First-principles data

We ran r2SCAN with HSE06 band edges on a native Ti interstitial in TiSn7O16 (space group Immm) (remark: further charges may be stable) and found that its ε(4+/3+) − Ev is 1.98 eV, its Ec − ε(4+/3+) is 1.41 eV, its ε(3+/2+) − Ev is 2.94 eV, its ε(2+/+) − Ev is 3.33 eV and its Ec − ε(2+/+) is 0.06 eV.
We ran r2SCAN+rVV10 with HSE06 band edges on Pr at the Cd position in Cu2CdGeTeSe3 (space group Cm) (remark: 4f levels left out) and found that its ε(+/0) − Ev is 0.79 eV and its Ec − ε(+/0) is 0.01 eV.
When Li in an interstitial position in vanadium oxyphosphate (VO(PO4)) (space group P4/n) is calculated with r2SCAN+rVV10 with HSE06 band edges, the ε(+/0) − Ev is 2.23 eV and the Ec − ε(+/0) is 0.87 eV.
We ran r2SCAN on a pair made of F at the O position and the O vacancy in α-stannous oxide (space group P4/nmm) and found that its ε(3+/+) − Ev is -0.06 eV.
We ran HSE06 on Sb at the Ge position in Cd2GeSiAs4 (space group I-4) and found that its ε(+/0) − Ev is 1.01 eV and its Ec − ε(+/0) is 0.00 eV.
We ran DD-RSH-CAM on H on N's site in Si2ON2 (space group Cmc21) and found that its ε(2+/0) − Ev is 3.07 eV, its Ec − ε(2+/0) is 5.06 eV, its ε(0/2-) − Ev is 6.14 eV and its Ec − ε(0/2-) is 1.99 eV.
When Ni at the Al position in Al2AsP (space group P-4m2) is calculated with r2SCAN with HSE06 band edges, the ε(+/0) − Ev is 0.25 eV, the Ec − ε(+/0) is 1.67 eV, the ε(0/-) − Ev is 0.94 eV and the Ec − ε(0/-) is 0.98 eV.
We ran r2SCAN with HSE06 band edges on interstitial Sr in BaSr2O3 (space group P-3m1) (remark: further charges may be stable) and found that its ε(2+/+) − Ev is 4.11 eV, its Ec − ε(2+/+) is 0.05 eV, its ε(+/0) − Ev is 4.14 eV and its Ec − ε(+/0) is 0.01 eV.